First-principles data

| Compound | Space group | Functional | Remark | Result |
|---|---|---|---|---|
| Sn2GeSe3 | P3m1 | DFT (r2SCAN) | - | unit cell volume (6 atoms) 159.0 Å³ |
| chalcopyrite CuAlSe2 | I-42d | PBEsol+D3 | - | unit cell volume 337.4 Å³; number of formula units Z 4 |
| Mg2Rh5AlB2 | P4/mbm | DFT (r2SCAN) | - | unit cell volume 252.4 Å³; number of formula units Z 2; volume per atom 12.62 Å³ |
| HoPtAu | P-62m | DFT (r2SCAN) | - | unit cell volume (Z = 3) 180.6 Å³; volume per atom 20.07 Å³ |
| Y2In3N5 | R3m | DFT (r2SCAN) | - | unit cell volume (hexagonal axes) 924.0 Å³; number of formula units Z 6 |
| In2GaPBi2 | I-4m2 | PET-OMAD-S (machine-learned potential) | - | unit cell volume (Z = 2) 375.3 Å³ |
| Cr2FeAl | Pmmm | SCAN+rVV10 | doubtful | unit cell volume (Z = 1) 49.84 Å³ |
| Al2SnSi3O11 | P1 | HSE06+D3(BJ) | - | unit cell volume 224.1 Å³; number of formula units Z 1 |
| Fe(SO4)2 | P1 | r²SCAN+U | - | unit cell volume (Z = 3) 437.6 Å³; volume per atom 13.26 Å³ |
| ZnBC | P-6m2 | DFT-PBE | doubtful | unit cell volume 29.92 Å³; number of formula units Z 1 |
| indium antimonate | Cmmm | SG4 | - | unit cell volume 149.0 Å³; number of atoms in the cell 12 |
| Ba3SnTe4 | Cmm2 | hybrid DFT (HSE06) | - | unit cell volume (16 atoms) 661.3 Å³ |